Computed values

| formula | symmetry | theory | result |
|---|---|---|---|
| Ag7Au | P-1 | PET-OMat-S (machine-learned potential) | conventional cell volume (Z = 1) 142.8 Å³ |
| B2AsSb | R3m | PBEsol | conventional cell volume (hexagonal axes, 12 atoms) 189.1 Å³ |
| V3Cr | Immm | r2SCAN | conventional cell volume (Z = 2) 101.7 Å³ |
| Sn2SiGeO8 | Immm | PBEsol | conventional cell volume 248.8 Å³; number of formula units Z 2; volume per atom 10.37 Å³ |
| Nb2Re | Fmmm | r2SCAN | conventional cell volume (12 atoms) 200.7 Å³ |
| Pb2TeSe | Pmmm | r2SCAN | conventional cell volume 386.2 Å³; number of atoms in the cell 12 |
| SnSiO4 | Cmmm | PET-OMAD-S (machine-learned potential) | conventional cell volume 119.2 Å³; number of formula units Z 2; volume per atom 9.931 Å³ |
| CsCl-type CsF | Pm-3m | PBEsol | conventional cell volume (2 atoms) 46.06 Å³ |
| AgBSi4N4 | P-43m | HSE06 | conventional cell volume (10 atoms) 289.5 Å³; volume per atom 28.95 Å³ |
| RuNbO4 | Cmmm | PBEsol | conventional cell volume 132.5 Å³; number of formula units Z 2 |
| TiNiAl | Cmcm | r2SCAN | conventional cell volume (Z = 8) 330.2 Å³ |
| Lu2Rh2Sb | Immm | PBEsol | conventional cell volume (Z = 2) 197.3 Å³ |
| Ti3Mo2Al | P4/mmm | r2SCAN | conventional cell volume 96.06 Å³; number of formula units Z 1 |
| In2MoO6 | P42/mnm | r2SCAN+rVV10 | conventional cell volume (Z = 2) 219.6 Å³ |
| Sc2InAlN4 | Pm | SevenNet-l3i5 (machine-learned potential) | conventional cell volume 110.3 Å³; number of formula units Z 1 |
| Zn6SnO8 | Fm-3m | r2SCAN | conventional cell volume (Z = 4) 638.4 Å³; volume per atom 10.64 Å³ |
| BaLaBi2Sb2 | Cm | PBE | conventional cell volume (Z = 2) 432.4 Å³ |
| Ag5Al | Cmmm | EAM (force field) | conventional cell volume 203.3 Å³; number of formula units Z 2 |
| Co2NiCu | I4/mmm | PBEsol | conventional cell volume (8 atoms) 85.02 Å³ |
| MgAgHgSn | F-43m | PET-OMAD-S (machine-learned potential) | conventional cell volume (Z = 4) 334.1 Å³ |
| MgMn2O4 | I41/amd | r2SCAN+rVV10 | conventional cell volume (28 atoms) 301.0 Å³; volume per atom 10.75 Å³ |
| rhombohedral Sb2Se3 | R-3m | MACE-MPA-0+D3(BJ) (machine-learned potential) | conventional cell volume (hexagonal axes) 391.8 Å³; number of atoms in the cell 15 |
| Sn2WSiO8 | R3m | r2SCAN | conventional cell volume (hexagonal axes) 954.6 Å³; number of formula units Z 3; volume per atom 26.52 Å³ |
| Sc4N | R-3m | r2SCAN | conventional cell volume (hexagonal axes) 291.3 Å³; number of formula units Z 3 |
| AlGeTe3 | C2/m | rVV10 | conventional cell volume (20 atoms) 617.9 Å³ |
| InAl3BAs5 | R3m | GFN1-xTB (tight binding) | conventional cell volume (hexagonal axes, 30 atoms) 621.2 Å³; volume per atom 20.71 Å³ |
| Cd3Be2O5 | Pca21 | r2SCAN | conventional cell volume 849.6 Å³; number of formula units Z 8 |
| Er2CuO4 | I4/mmm | SevenNet-l3i5 (machine-learned potential) | conventional cell volume (Z = 2) 171.6 Å³; volume per atom 12.26 Å³ |
| Si(SeO3)2 | P63mc | r2SCAN | conventional cell volume (18 atoms) 241.4 Å³; volume per atom 13.41 Å³ |
| Ti6CoNi2Pd3 | Cmmm | HSE12 | conventional cell volume (Z = 2) 338.6 Å³; volume per atom 14.11 Å³ |
| diamond cubic Si | Fd-3m | PBE | conventional cell volume 163.5 Å³; number of atoms in the cell 8 |
| CsNa2CrH6 | Pnnm | r2SCAN | conventional cell volume 283.6 Å³; number of atoms in the cell 20; volume per atom 14.18 Å³ |